First-principles data

[LDA] monoclinic Br2Cl4Cs2Zr (space group No. 12) (remark: doubtful): CBM effective mass = 2.12 m₀
[r2SCAN] monoclinic C12H28NiP2Se4 (space group No. 14), 3 GPa: CBM effective mass = 2.33 m₀
[HSE06 with spin-orbit coupling where it matters, over all directions] orthorhombic AlIn2N3 (space group No. 36): CBM effective mass = 0.18 m₀
[r²SCAN+U+rVV10] tetragonal Br2Cl5Mn2Rb3 (space group No. 139): CBM effective mass = 1.60 m₀
[r2SCAN] cubic F6KSb (space group No. 225): CBM effective mass = 1.07 m₀
[r²SCAN+D3(BJ)] skippenite (Bi2Se2Te) (space group No. 166), ε_biax = +4.5% in the (11-20) plane, all other strains zero: CBM effective mass = 0.17 m₀
[r²SCAN+rVV10] tetragonal Ba4PbSe5 (space group No. 79): CBM effective mass = 0.46 m₀
[r2SCAN] orthorhombic AsNbO5 (space group No. 33): CBM effective mass = 1.20 m₀